formula & space group & system & functional & result & measured \\
\hline
V₄O₅F₇ & No. 1 & - & hybrid DFT (HSE06) & calculated least direct gap 2.65 eV & - \\
Hf2Ti2Ge3 & C2/m & - & WC & density of states within about 0.2 eV of the Fermi level 0.532 states/eV per atom & - \\
Y₂GeS₅ & No. 14 & - & DFT (r2SCAN) & electron mass (along b) 0.71 m_e; electron mass (at 2° from the normal to the bc plane) 1.2 m_e; electron mass (at 2° from c) 2.5 m_e & - \\
AgMg₂WO₆ & No. 1 & - & r²SCAN and HSE06 & largest shear thickness coupling k2 19.6 %; largest clamped film e31f 1.86 C/m²; largest harvesting figure 14.5 GPa & - \\
Tl(10-10) contact to single-layer ZrNCl & - & - & r²SCAN+rVV10 & unrelaxed work of separation 0.324 J/m²; spacing 3.055 Å; work function of the contact 3.688 eV; change of vacuum level on adding the sheet 1.017 eV & - \\
ZnIn₉Bi₂ & No. 123 & - & DFT (r2SCAN) & mean Bader charge (Zn) -0.09 e; mean Bader charge (In) 0.07 e; mean Bader charge (Bi) -0.28 e & - \\
Ti₂O₃F & No. 31 & - & hybrid DFT (HSE06) & calculated gap of one spin 4.40 eV & - \\
Ni3RhPd & P-1 & - & DFT (r2SCAN) & electrons per atom (filled shells, Ni 3d) 8.7; band centre from the Fermi level (filled shells, Ni 3d) -2.17 eV; electrons per atom (filled shells, Rh 4d) 8.3; band centre from the Fermi level (filled shells, Rh 4d) -3.00 eV; electrons per atom (filled shells, Pd 4d) 9.3; band centre from the Fermi level (filled shells, Pd 4d) -3.55 eV & - \\
Ag₂CdSnSe₃S & No. 8 & V_Ag & r²SCAN+rVV10 with HSE06 band edges & transition level above valence band (0/-1) 0.05 eV; transition level below conduction band (0/-1) 0.77 eV & - \\
CaB₂O(OH)₆·2H₂O & No. 2 & (100) surface plane, terminated by half a plane of H, with O, H, half a plane of H and H beneath, from the bulk band edges & hybrid DFT (HSE06) & surface electron affinity 0.41 eV & - \\
FePd3 & I4/mmm & - & DFT (r2SCAN) & magnetisation 0.85 T; spin polarisation at Fermi level -33 % & FePd3 (Cu3Au type (L1_2), Pm-3m): saturation moment per atom 0.975 μB \\
ordered Rb₀.₅K₀.₅CuSe & No. 164 & - & revM11 & calculated smallest direct gap 5.950 eV & - \\
TaRuCoGa & No. 216 & - & DFT (r2SCAN) & density of states within about 0.2 eV of the Fermi level 0.328 states/eV per atom; mean Fermi velocity 3.906 10⁵ m/s; spin polarisation near the Fermi level 97.54 %; largest spin moment on one atom 1.146 μB; orbital moment of the most magnetic element 0.045 μB & - \\
Ni₈PtP₂ & No. 8 & - & DFT (r2SCAN) & net moment 0.00 μB per atom & - \\
SbS₂ & No. 12 & two-dimensional (2D) nanosheet, 2 layers & r²SCAN+D3(BJ) & cleavage energy 0.53 J/m² & - \\
K₃GdF₆ & No. 14 & - & r²SCAN and HSE06 & strongest infrared line 347 cm-1; strongest infrared line's intensity 317 km/mol; total infrared intensity 1895 km/mol; highest polar longitudinal frequency 441 cm-1 & - \\